Simulation summary

SnPbIn2Rb2 (P4mm)
functional: LDA
volume of the unit cell (6 atoms): 203.2 Å³

Al4Cd7CaAs4S8 (R3m)
functional: r2SCAN+rVV10
unit cell volume (hexagonal axes): 1761 Å³
number of formula units Z: 3
volume per atom: 24.46 Å³

KTlI2 (R3m)
functional: LDA
conventional cell volume (hexagonal axes): 481.2 Å³
number of atoms in the cell: 12
volume per atom: 40.10 Å³

LuN (Fm-3m)
functional: LAK
cell volume V: 109.7 Å³
number of formula units Z: 4
volume per atom: 13.71 Å³

ZrSn2Ge3Se12 (P1)
functional: MACE-MPA-0 (machine-learned potential)
unit cell volume (Z = 1): 548.5 Å³

FeBaO2F (P3121)
functional: HSE06
volume of the conventional unit cell (Z = 3): 199.8 Å³

Mn3Fe4 (C2/m)
functional: r²SCAN
remark: doubtful
unit cell volume: 185.3 Å³
number of formula units Z: 2
volume per atom: 13.24 Å³

Sn2TiZrSe2 (P4mm)
functional: PBEsol
cell volume: 122.9 Å³
number of formula units Z: 1

ZnPd2Ti (P4/mmm)
functional: optB86b-vdW
conventional cell volume: 59.54 Å³
number of atoms in the cell: 4

In2AlBaGe (Imm2)
functional: HSE06
unit cell volume (Z = 2): 268.4 Å³

Sn4Cu4Ti3 (I-42m)
functional: r2SCANh
unit-cell volume (Z = 4): 846.6 Å³

Sc3CuZn (Cmcm)
functional: r²SCAN
conventional cell volume: 384.2 Å³
number of atoms in the cell: 20
volume per atom: 19.21 Å³

Ga5AgZr (P4/mmm)
functional: LDA
volume of the conventional unit cell: 121.2 Å³
number of formula units Z: 1

Cu3Ba2O6 (Pmmm)
functional: r²SCAN
volume of the unit cell: 175.7 Å³
number of formula units Z: 1

Ir4Si3 (Pnma)
functional: r²SCAN
volume of the conventional unit cell (Z = 4): 390.9 Å³

BaSr2CaS4 (P2/m)
functional: PBEsol
cell volume (8 atoms): 215.3 Å³

Mo2CAs (Pmm2)
functional: OFR2
unit cell volume: 158.3 Å³
number of atoms in the cell: 12

Li2NpPuBr8 (P-1)
functional: r2SCAN+rVV10
unit cell volume: 365.3 Å³
number of formula units Z: 1

CuBa2Tl2O6 (I4/mmm)
functional: PBE
volume of the conventional unit cell: 362.7 Å³
number of formula units Z: 2

pyrite-type SiP2 (Pa-3)
functional: HSE06
volume of the unit cell (12 atoms): 184.1 Å³
volume per atom: 15.34 Å³

ordered W0.5Mo0.5Te0.5Se1.5 (P1)
functional: r2SCAN+rVV10
cell volume (12 atoms): 263.5 Å³

Zr2YKO6 (P4/mmm)
functional: PET-OMAD-S (machine-learned potential)
unit cell volume: 135.4 Å³
number of atoms in the cell: 10

Nb4Ti (C2/m)
functional: SG4
unit cell volume: 172.9 Å³
number of formula units Z: 2
volume per atom: 17.29 Å³

GeSiC (P3m1)
functional: PBEsol
conventional cell volume (Z = 2): 82.67 Å³